First-principles data

[r2SCAN with the gap of HSE06, with independent particles] orthorhombic InLiK2As2 (Cmce, #64): n_max at 1310 nm = 2.92